First-principles data

SnTe$_{3}$ (Cmcm) by LDA (VWN) (remark: doubtful: it includes the strain energy of another functional's geometry) -> energy relative to the P4/nmm structure 30.36 meV/atom